Computed values

B1 Ca3 N3 [P4/mmm], V_N^0, site 1c at 0.5 0.5 0, N-rich / r2SCAN meta-GGA / formation enthalpy: 3.04 eV
Cl7 Mo2 O2 Tl1 [Pmmn], V_Cl^0 (site 1 of 3), 24-atom cell, from the pure elements / r2SCAN+rVV10 / formation enthalpy: 2.56 eV